Calculated properties

CaCu4Ge2 (R-3m, No. 166)
functional: r2SCAN
theoretical energy gap: 0.00 eV